Compound & Theory & Remark & Result \\
\hline
fcc Cu(100)/tetragonal Cu$_{2}$HgGeS$_{4}$(001) & r2SCAN+rVV10 & this method failed a lab check: work of separation & W$_{sep}$ 1.27 J/m^2 \\
tetragonal PdSe(110)/rock-salt TmN(100) & r2SCAN+rVV10 & - & W$_{sep}$ 0.452 J/m^2; minimum distance across the interface d$_{min}$ 2.94 Å; interface dipole barrier 1.20 eV \\
hexagonal Hf$_{5}$Al$_{3}$N(10-10)/monoclinic Cu$_{2}$SnS$_{3}$(010) & r2SCAN+rVV10 & this method failed a lab check: work of separation & W$_{sep}$ 2.29 J/m^2 \\
Fm-3m Ni(100) on Fm-3m NaCl(100) & r2SCAN+rVV10 & this method failed a lab check: work of separation & W$_{sep}$ 0.52 J/m^2 \\
hexagonal Ti(0001)/cuprite Cu$_{2}$O(111) & r2SCAN+rVV10 & this method failed a lab check: work of separation & W$_{sep}$ 5.60 J/m^2 \\
MgTe2(110) on top of PrCuS2(001) & r2SCAN+rVV10 & - & W$_{sep}$ 0.96 J/m^2; minimum distance across the interface d$_{min}$ 2.39 Å; interface dipole barrier -0.25 eV \\
Im-3m K(110) on Cm B4C(010) & r2SCAN+rVV10 & this method failed a lab check: work of separation & W$_{sep}$ 0.95 J/m^2 \\
Immm Na2PtO2(001) on F-43m AgI(110) & r2SCAN+rVV10 & - & W$_{sep}$ 0.48 J/m^2; minimum distance across the interface d$_{min}$ 2.25 Å; interface dipole barrier -1.83 eV \\
aragonite-type NdBO$_{3}$(011)/orthorhombic PdF$_{4}$(100) & r2SCAN+rVV10 & - & W$_{sep}$ 1.26 J/m^2; minimum distance across the interface d$_{min}$ 2.40 Å; interface dipole barrier -5.51 eV \\
ZrSi2-type HfGe$_{2}$(010)/c-BN(110) & r2SCAN+rVV10 & this method failed a lab check: work of separation & W$_{sep}$ 2.09 J/m^2 \\
Im-3m W(111) on Pm-3m TiTc(111), fit 3 & r2SCAN+rVV10 & - & W$_{sep}$ 8.27 J/m^2; minimum distance across the interface d$_{min}$ 2.60 Å; contact potential difference Φ(film) − Φ(substrate) -0.0464 eV \\
fcc Au(111)/rhombohedral Ba$_{3}$Nb$_{2}$O$_{8}$(0001) & r2SCAN+rVV10 & this method failed a lab check: work of separation & W$_{sep}$ 0.446 J/m^2 \\